DFT results

## Li3Ce2C4O12F in P63/mmc
DFT-PBEsol results
energy of formation: -2.18 eV per atom